Simulation summary

compound, symmetry, theory, result
V6O7F5, "P1, no. 1", r2SCAN+U, gap slope with pressure -15.7 meV/GPa; calculated gap slope with log volume 2.62 eV; log moment slope with log volume 0.07; hydrostatic bulk modulus 166 GPa
AlGeSe3, "P-31m, no. 162", r2SCAN+rVV10, gap slope with pressure -25.9 meV/GPa; calculated gap slope with log volume 0.68 eV; hydrostatic bulk modulus 26.4 GPa
Ga2GeV12S24, "Imm2, no. 44", r²SCAN, gap slope with pressure 3.7 meV/GPa; calculated gap slope with log volume -0.27 eV; log moment slope with log volume 0.73; hydrostatic bulk modulus 72.7 GPa
Rb3AsSe16, "Fd-3, no. 203", r2SCAN+rVV10, gap slope with pressure -3.0 meV/GPa; calculated gap slope with log volume 0.06 eV; calculated least direct gap slope with log volume 0.00 eV; hydrostatic bulk modulus 19.9 GPa
CoSiO3, "Pbca, no. 61", r2SCAN+U, gap slope with pressure -22.0 meV/GPa; calculated gap slope with log volume 2.27 eV; calculated least direct gap slope with log volume 1.98 eV; log moment slope with log volume 0.01; hydrostatic bulk modulus 103 GPa
Ag2BaSiTe2Se2, "C2, no. 5", r2SCAN+rVV10, gap slope with pressure -88.1 meV/GPa; calculated gap slope with log volume 2.84 eV; calculated least direct gap slope with log volume 2.84 eV; hydrostatic bulk modulus 32.3 GPa
AuRb3H4, "Pmmn, no. 59", r²SCAN, gap slope with pressure 29.0 meV/GPa; calculated gap slope with log volume -0.52 eV; calculated least direct gap slope with log volume -0.82 eV; hydrostatic bulk modulus 17.8 GPa
BiRb, "P21/c, no. 14", r2SCAN+rVV10, gap slope with pressure 52.7 meV/GPa; calculated gap slope with log volume -0.63 eV; calculated least direct gap slope with log volume -1.40 eV; hydrostatic bulk modulus 11.9 GPa
C8H10FeO4, P-1, r2SCAN+rVV10, gap slope with pressure -11.1 meV/GPa; calculated gap slope with log volume 0.17 eV; calculated least direct gap slope with log volume 0.17 eV; log moment slope with log volume 0.03; hydrostatic bulk modulus 15.4 GPa
FeCuY2O6, "P21/c, no. 14", r2SCAN+U, gap slope with pressure 3.9 meV/GPa; calculated gap slope with log volume -0.73 eV; calculated least direct gap slope with log volume -0.76 eV; log moment slope with log volume 0.18; hydrostatic bulk modulus 190 GPa
BiLuO3, "Pnma, no. 62", r²SCAN, gap slope with pressure 7.2 meV/GPa; calculated gap slope with log volume -0.98 eV; calculated least direct gap slope with log volume -0.98 eV; hydrostatic bulk modulus 136 GPa
BaAu2SnSe4, C2221, r2SCAN+rVV10, gap slope with pressure -131 meV/GPa; calculated gap slope with log volume 4.06 eV; calculated least direct gap slope with log volume 3.21 eV; hydrostatic bulk modulus 30.9 GPa
SrSiTeO6, "P-31c, no. 163", r²SCAN, gap slope with pressure 48.8 meV/GPa; calculated gap slope with log volume -5.47 eV; calculated least direct gap slope with log volume -5.71 eV; hydrostatic bulk modulus 112 GPa
MoZnO4, "P21/c, no. 14", r²SCAN, gap slope with pressure -45.0 meV/GPa; calculated gap slope with log volume 2.35 eV; calculated least direct gap slope with log volume 2.23 eV; hydrostatic bulk modulus 52.2 GPa
RuGa2Sr6O12, "C2/m, no. 12", r²SCAN, gap slope with pressure -2.4 meV/GPa; calculated gap slope with log volume 0.30 eV; log moment slope with log volume 0.29; hydrostatic bulk modulus 123 GPa
NaSr3SbO6, R-3c, r²SCAN, gap slope with pressure 64.3 meV/GPa; calculated gap slope with log volume -6.37 eV; calculated least direct gap slope with log volume -6.58 eV; hydrostatic bulk modulus 99.0 GPa
YAg2ScSe4, P2/m, r²SCAN, gap slope with pressure -21.1 meV/GPa; calculated gap slope with log volume 1.33 eV; calculated least direct gap slope with log volume 1.30 eV; hydrostatic bulk modulus 63.3 GPa
RhZnF6, "P-31c, no. 163", r²SCAN, gap slope with pressure -7.2 meV/GPa; calculated gap slope with log volume 0.34 eV; calculated least direct gap slope with log volume 0.66 eV; log moment slope with log volume 0.07; hydrostatic bulk modulus 47.4 GPa
Li2Ba2ThS5, C2/m, r2SCAN+rVV10, gap slope with pressure -63.5 meV/GPa; calculated gap slope with log volume 2.74 eV; calculated least direct gap slope with log volume 2.95 eV; hydrostatic bulk modulus 43.1 GPa
maricite-type VMgAgO4, -, r²SCAN, gap slope with pressure 3.0 meV/GPa; calculated gap slope with log volume -0.31 eV; hydrostatic bulk modulus 106 GPa
CrGaMg2N4, "Pmn21, no. 31", r²SCAN, gap slope with pressure 1.7 meV/GPa; calculated gap slope with log volume -0.26 eV; calculated least direct gap slope with log volume -0.32 eV; log moment slope with log volume 0.55; hydrostatic bulk modulus 156 GPa
NaCs2C6N9, "P63/m, no. 176", r²SCAN, gap slope with pressure 91.1 meV/GPa; calculated gap slope with log volume -1.38 eV; calculated least direct gap slope with log volume -1.47 eV; hydrostatic bulk modulus 15.1 GPa
C2H3CdCl2N3S, "P21/c, no. 14", r2SCAN+rVV10, gap slope with pressure -76.4 meV/GPa; calculated gap slope with log volume 1.35 eV; calculated least direct gap slope with log volume 1.39 eV; hydrostatic bulk modulus 17.7 GPa
TiHfCa2N4, "P2/m, no. 10", r²SCAN, gap slope with pressure -7.9 meV/GPa; calculated gap slope with log volume 1.46 eV; calculated least direct gap slope with log volume 1.46 eV; hydrostatic bulk modulus 186 GPa